DFT results

Compound; Space group; Theory; Result
Pd₂Pt₆In; C2/m, No. 12; r2SCAN; N(EF) with SOC 1.07 per eV per atom
Sc₅SbTe₅; C2/m, No. 12; r2SCAN+rVV10; N(EF) with SOC 0.41 per eV per atom
Ta₂Ni; Fmmm, No. 69; r2SCAN; "N(EF) with SOC 0.85 per eV per atom; cohesive energy with SOC 6.63 eV atom⁻¹"
Rh₃Sb; Pm3̄m, No. 221; r2SCAN; N(EF) with SOC 0.39 per eV per atom